Computed values

[r2SCAN+rVV10] Bi2 Cr5 O18 (C2): calculated electronic band gap of an unsupported layer = 1.82 eV